Calculated properties

With r2SCAN with spin-orbit coupling, we obtain for lead diselenide (PbSe2) (I4/mcm) an E_inv (r2SCAN, negative for inverted bands) of 0.90 eV.